Computed values

crystal & space group & experiment & functional & result \\
\hline
B2 O4 Pd1 & I-42d & - & GW (G0W0 from r2SCAN) & calculated smallest direct band-gap energy E_g,dir 3.45 eV; Z(VBM) 0.76; Z factor at the conduction band edge 0.75; calculated band gap with SOC 3.39 eV; calculated spin-orbit-corrected direct band-gap energy 3.44 eV \\
Br9 Cs3 Rb1 V2 & C2/m & - & HSE06 & calculated smallest direct band-gap energy E_g,dir 0.74 eV \\
PTO & Cmc2_1 & PbTiO3 (P4mm): density 7.9 g/cm³ (single crystal) & HSE06 & calculated smallest direct band-gap energy E_g,dir 4.68 eV; density 5.95 g/cm3; energy above the lowest-energy combination of other phases 84 meV atom⁻¹ \\
Li2ReH9 & Cm & - & HSE06 & calculated smallest direct band-gap energy E_g,dir 5.79 eV; calculated band gap with SOC 5.61 eV; calculated spin-orbit-corrected direct band-gap energy 5.71 eV \\